Simulation summary

At the HSE06 hybrid DFT level, cesium orthovanadate in Pnma shows a total spin moment of 0.00 μB per formula unit.